Computed values

With r²SCAN, we obtain for HfBi₂F₁₁ in Ibam, no. 72 a calculated Eg (with SOC) of 0.00 eV. With HSE, we obtain for SnZnBa in P4/nmm, no. 129 a calculated Eg (with SOC) of 0.00 eV. With r²SCAN, we obtain for In₃Pt₄MgSr₂ in P4̄m2, no. 115 a calculated Eg (with SOC) of 0.00 eV. Calculations on a random alloy of CdSiAs1.25P0.75 in I-42d with HSE yield a calculated Eg (with SOC) of 1.77 eV. Calculations on Cd₃Au₂Cs₂ in C2/m, no. 12 with r²SCAN yield a calculated Eg (with SOC) of 0.00 eV. With HSE, we obtain for a chemically disordered alloy of Cu₂CdSnTe₂S₂ in I4̄2m, no. 121 a calculated Eg (with SOC) of 0.72 eV, a calculated band-gap bowing of 0.50 eV and a bowing parameter with spin-orbit coupling of 0.25 eV. Calculations on Zn₄Cu₁₅Pt in P4/mmm, no. 123 with r²SCAN yield a calculated Eg (with SOC) of 0.00 eV. With r²SCAN, we obtain for Zn₂Pt₉Sb in P4/mmm, no. 123 a calculated Eg (with SOC) of 0.00 eV. With HSE, we obtain for a chemically disordered alloy of Sr₀.₃Ba₂.₇V₂O₈ in R3̄m, no. 166 a calculated Eg (with SOC) of 5.36 eV, a calculated direct band gap of 5.60 eV and a calculated band-gap bowing of 0.06 eV. Calculations on a chemically disordered alloy of LaₓSc₁₋ₓVO₄ (x = 0.625) in I4₁/amd, no. 141 with HSE yield a calculated Eg (with SOC) of 4.31 eV and a calculated band-gap bowing of 0.56 eV. With HSE, we obtain for VBi₂₅O₄₀ in C2, no. 5 a calculated Eg (with SOC) of 2.67 eV. With r²SCAN, we obtain for Au₅Sb in C2/m, no. 12 a calculated Eg (with SOC) of 0.00 eV.